formula & symmetry & method & result \\
\hline
tetragonal beta-Bi$_2$O$_3$ & - & hybrid DFT (HSE06) & volume of the conventional unit cell 352.6 Å³; number of atoms in the cell 20 \\
Rb6Ba2Pd & P-3m1 & r2SCAN+rVV10 & unit cell volume 651.3 Å³; number of formula units Z 1 \\
RuMnLaGe$_2$ & P4/nmm, tetragonal & DFT (r2SCAN) & conventional cell volume 193.9 Å³; number of atoms in the cell 10; volume per atom 19.39 Å³ \\
rock-salt ScP & - & PET-MAD-S 1.6 (machine-learned potential) & unit cell volume 151.0 Å³; number of atoms in the cell 8 \\
RhMn & Pm-3m & TM & volume of the unit cell (2 atoms) 27.03 Å³; volume per atom 13.51 Å³ \\
γ-CuI & F-43m, cubic & PET-OMat-S (machine-learned potential) & cell volume 222.8 Å³; number of atoms in the cell 8 \\
Pb4CdS3Se2 & R3m & DFT (PBEsol) & unit-cell volume (hexagonal axes, 30 atoms) 764.2 Å³ \\
GeSiO$_4$ & Cmmm, orthorhombic & DFT (PBE) & cell volume V 106.4 Å³; number of formula units Z 2 \\
HfO$_2$ & P4$_2$/nmc, tetragonal & r2SCAN+D3(BJ) & cell volume (Z = 2) 66.01 Å³ \\
CuSe & P4/nmm, tetragonal & DFT-LDA & volume of the conventional unit cell 71.63 Å³; number of formula units Z 2; volume per atom 17.91 Å³ \\
InAs & P-6m2, hexagonal & HISS+SOC & unit-cell volume 43.91 Å³; number of formula units Z 1; volume per atom 21.96 Å³ \\
WTiO$_5$ & I4mm, tetragonal & DFT (PBE) & unit cell volume 247.4 Å³; number of formula units Z 2 \\